## Cu2ZnSnS4 (C2)
GGA-PBEsol results
energy relative to the I-42m order: -2.616 meV/atom

## MgHgZn2Te4 (Ama2)
LDA results
remark: doubtful: it includes the strain energy of another functional's geometry
energy relative to the I-42m order: 1.649 meV/atom